Computed values

When TiTa2Ru4Al [R-3m] is calculated with PET-MAD-S 1.6 (machine-learned potential), the volume of the conventional unit cell (hexagonal axes, Z = 3) is 359.5 Å³ and the volume per atom is 14.98 Å³.

When NbSbP2O10 [P4mm] is calculated with r2SCAN meta-GGA, the volume of the conventional unit cell (14 atoms) is 163.2 Å³ and the volume per atom is 11.66 Å³.

We ran r2SCAN+rVV10 on BeGeSb2 [I-42d] and found that its volume of the conventional unit cell is 401.3 Å³, its number of atoms in the cell is 16 and its volume per atom is 25.08 Å³.

When Zr8Ru3Pd [P4/mmm] is calculated with HSE03, the unit cell volume (Z = 1) is 230.5 Å³.

When SrMgCu2Zn2 [P-3m1] is calculated with HSE03, the unit cell volume is 121.6 Å³, the number of atoms in the cell is 6 and the volume per atom is 20.26 Å³.

We ran MACE-MPA-0 (machine-learned potential) on La2NiSiS6 [P4/mmm] and found that its unit cell volume (Z = 1) is 194.3 Å³ and its volume per atom is 19.43 Å³.

When HfZrO4 [Pmmn] is calculated with MACE-MPA-0 (machine-learned potential), the unit-cell volume is 138.3 Å³ and the number of atoms in the cell is 12.

When rosiaite-type PbSb2O6 is calculated with MACE-MPA-0 (machine-learned potential), the conventional cell volume (Z = 1) is 137.6 Å³ and the volume per atom is 15.29 Å³.

We ran r2SCAN meta-GGA on Ni5Al4Si4 [P-43m] and found that its cell volume V is 168.0 Å³ and its number of atoms in the cell is 13.

When La2Pd2Pb [P4/mbm] is calculated with r2SCAN meta-GGA, the conventional cell volume (Z = 2) is 253.0 Å³.

We ran DFT-LDA on Sn2Se3S [R-3m] and found that its unit cell volume (hexagonal axes) is 894.2 Å³ and its number of atoms in the cell is 36.

We ran r2SCAN+rVV10 on Ag2CdGeTe4 [I-4] and found that its cell volume (16 atoms) is 506.7 Å³.

We ran r2SCAN meta-GGA on Zr2Ru2IrRh3 [Fmmm] and found that its unit-cell volume is 489.1 Å³, its number of formula units Z is 4 and its volume per atom is 15.28 Å³.

We ran r2SCAN+rVV10 on Ag2S3 [Fdd2] and found that its unit-cell volume (40 atoms) is 892.8 Å³ and its volume per atom is 22.32 Å³.

When RaP2O6 [P-31m] is calculated with r2SCAN meta-GGA, the unit cell volume (9 atoms) is 109.8 Å³.

We ran r2SCAN meta-GGA on Fr2MnCl6 [Fm-3m] and found that its volume of the conventional unit cell is 1147 Å³ and its number of atoms in the cell is 36.